r2SCAN+rVV10 run on NiAl (110)–ZrS3 monolayer interface (remark: the sheet didn't stay whole) finished: unrelaxed interfacial cleavage energy = 1.94 J/m², out-of-plane spacing between the 2D layer and the electrode = 2.27 Å, work function Φ of the contact = 4.89 eV, E_vac(with sheet) − E_vac(without sheet) = 0.0229 eV
r2SCAN+rVV10 run on Cu (100)–TiS3 monolayer interface (remark: the sheet didn't stay whole) finished: unrelaxed interfacial cleavage energy = 2.123 J/m², out-of-plane spacing between the 2D layer and the electrode = 2.135 Å, work function Φ of the contact = 4.652 eV, E_vac(with sheet) − E_vac(without sheet) = 0.446 eV
r2SCAN+rVV10 run on Pd (111)–BiOBr monolayer interface finished: unrelaxed interfacial cleavage energy = 0.649 J/m², out-of-plane spacing between the 2D layer and the electrode = 2.528 Å, work function Φ of the contact = 5.312 eV, E_vac(with sheet) − E_vac(without sheet) = -0.680 eV
r2SCAN+rVV10 run on VTe2–MoS2 monolayer interface finished: unrelaxed interfacial cleavage energy = 0.285 J/m², out-of-plane spacing between the 2D layer and the electrode = 3.578 Å, work function Φ of the contact = 4.839 eV, E_vac(with sheet) − E_vac(without sheet) = 0.114 eV
r2SCAN+rVV10 run on Ta (100)–ZrSe2 monolayer interface (remark: the sheet didn't stay whole) finished: unrelaxed interfacial cleavage energy = 2.85 J/m², out-of-plane spacing between the 2D layer and the electrode = 1.68 Å, work function Φ of the contact = 3.90 eV, E_vac(with sheet) − E_vac(without sheet) = 1.32 eV
r2SCAN+rVV10 run on TiN (100)–phosphorene monolayer interface finished: unrelaxed interfacial cleavage energy = 0.971 J/m², out-of-plane spacing between the 2D layer and the electrode = 2.887 Å, work function Φ of the contact = 2.851 eV, E_vac(with sheet) − E_vac(without sheet) = 1.395 eV
r2SCAN+rVV10 run on monolayer GaS on Cr(110) finished: unrelaxed interfacial cleavage energy = 1.53 J/m², out-of-plane spacing between the 2D layer and the electrode = 2.12 Å, work function Φ of the contact = 5.07 eV, E_vac(with sheet) − E_vac(without sheet) = -0.649 eV
r2SCAN+rVV10 run on IrO2 (110)–HfS2 monolayer interface finished: unrelaxed interfacial cleavage energy = 0.381 J/m², out-of-plane spacing between the 2D layer and the electrode = 2.31 Å, work function Φ of the contact = 6.01 eV, E_vac(with sheet) − E_vac(without sheet) = -0.166 eV